Computed values

## KSnAsS5 (space group Pbam)
r2SCAN+rVV10 results
shear modulus G: 8.6 GPa
Young's modulus E: 22.8 GPa
transverse contraction ratio: 0.32
ρ: 3.13 g/cm^3
hydrostatic bulk modulus: 20.6 GPa
universal anisotropy factor A_U: 3.9

## Pd7SnP2 (space group I4/mmm)
DFT-r2SCAN results
Sn-site V_zz: 0.41 ×10²¹ V/m²
(V_xx − V_yy)/V_zz at the Sn site: 0.00
P-site V_zz: 0.49 ×10²¹ V/m²
(V_xx − V_yy)/V_zz at the P site: 0.00

## Y3Au4Ga2 (space group C2/m)
DFT-r2SCAN results
Re(ε) at 633 nm: -5.8
ε″(633 nm): 13

## CdBeS2 (space group I-42d)
DFT-r2SCAN results
ρ: 4.04 g/cm^3
energy relative to the most stable decomposition products: 36 meV/atom
cohesive energy of the solid: 3.67 eV atom⁻¹